Within r2SCAN+U, Na2MnGeF6 (R3) is found to have an electron density-of-states effective mass of 0.58 m₀, a 300 K effective density of conduction-band states NC of 1.1e+19 cm⁻³, a spacing of the two lowest conduction bands in the spin channel of the CBM of 1.97 eV, an energy offset to the CBM of the other spin channel of 0.29 eV, a hole effective mass mh* of 1.5 m₀ and a valence-band density-of-states effective mass of 2.3 m₀.

Within HSE06 hybrid DFT, RbKSrCr2O8 (R3m) (under biaxial strain of +4.5% in the (0001) plane, other dimensions fixed) is found to have a calculated Eg^dir of 4.579 eV, an energy difference ΔE with respect to the unstrained lattice of 15.15 meV per atom and a direction-averaged in-plane stress σip (positive for tension) of 3.053 GPa.

Within r2SCAN meta-GGA, a substitutionally disordered alloy of BaTi0.381Zr0.619O3 (Pm-3m) is found to have a ΔH_mix of 3.6 meV per atom, a symmetric Margules parameter W of 0.076 eV per shared site, a calculated density of 6.12 g/cc and a deviation from Vegard's law, (V − V_Vegard)/V_Vegard of 0.6 %.

UBr2Cl (Cmcm) was studied in r2SCAN+rVV10, where its uranium 6d occupation number per atom equals 1.7, its uranium 5f occupation number per atom equals 3.2, its occupied U 5f band center relative to the valence band maximum equals -0.44 eV, its bromine 4p occupation number per atom equals 5.2, its occupied Br 4p band center relative to the valence band maximum equals -4.35 eV and its chlorine 3p occupation number per atom equals 5.3.

PrPd2Si2 (I4/mmm) was studied in r2SCAN meta-GGA, where its elastic constant C11 equals 212 GPa, its elastic constant C12 equals 70.5 GPa, its elastic constant C13 equals 107 GPa, its elastic constant C33 equals 214 GPa, its elastic constant C44 equals 75.8 GPa and its elastic constant C66 equals 49.7 GPa.

P21/c LaTaO4(100) on Pca21 Bi2MoO6(100) was studied in r2SCAN+rVV10, where its work per unit area to separate the interface into two free surfaces equals 1.05 J m-2, its shortest interfacial contact distance equals 2.07 angstrom and its potential step due to the interface dipole equals -0.71 eV.

Within r2SCAN meta-GGA, C15 YRh2 is found to have an imaginary part of the interband dielectric function at 0.5 eV of 81, an imaginary part of the interband dielectric function at 0.75 eV of 70, an imaginary part of the interband dielectric function at 1 eV of 57, an imaginary part of the interband dielectric function at 1.25 eV of 49, an imaginary part of the interband dielectric function at 1.5 eV of 50 and an imaginary part of the interband dielectric function at 2 eV of 24.

F on O's site in Ba5Ta4O15 (P-3m1) (site 6i at 0.16 0.84 0.39) was studied in r2SCAN with HSE06 band edges (remark: further charges may be stable), where its zero-phonon line for hole capture in charge state 0 equals 4.14 eV, its Franck-Condon shift dFC for capture of a hole by a center of charge 0 equals 0.64 eV, its mean phonon energy Eph for capture of a hole by the 0 charge state equals 81 meV, its lower bound on the Huang–Rhys factor S for hole capture in charge state 0 equals 7.9, its classical nonradiative hole-trapping barrier (defect charge 0 before capture) equals 4.80 eV and its PL band maximum ħω_max for radiative capture of a VBM hole in charge state 0 equals 3.50 eV.

Within r2SCAN meta-GGA, Sc4Ni2GaGe4 (C2/m) is found to have a bare Drude plasma energy of 2.16 eV, a minimum unscreened plasma energy over polarizations of 1.55 eV, a position of the lowest plasmon resonance of 16.52 eV, a fraction of incident sunlight absorbed by an opaque specimen of 47 %, a T_vis of a 10 nm film of 24 % and a spectral width of the indefinite-permittivity range of 0.00 eV.

glassy In0.56Al0.24Zn0.2O1.4 was studied in r2SCAN+rVV10 (remark: a learned potential made the glass; this method failed its lab check; its conductivities tend to be low), where its vibrational thermal conductivity at 100 K in the Allen–Feldman model equals 0.416 W/(m K), its vibrational thermal conductivity at 150 K in the Allen–Feldman model equals 0.556 W/(m K), its vibrational thermal conductivity at 200 K in the Allen–Feldman model equals 0.656 W/(m K), its vibrational thermal conductivity at 250 K in the Allen–Feldman model equals 0.725 W/(m K), its vibrational thermal conductivity at 400 K in the Allen–Feldman model equals 0.832 W/(m K) and its vibrational thermal conductivity at 500 K in the Allen–Feldman model equals 0.864 W/(m K).

In4AlP4As (Imm2) was studied in PET-OMAD-S (machine-learned potential), where its volume equals 24.8 Å³/atom.

Within r2SCAN meta-GGA, CoAl3O6 (R3) is found to have a calculated band gap Eg of 2.42 eV.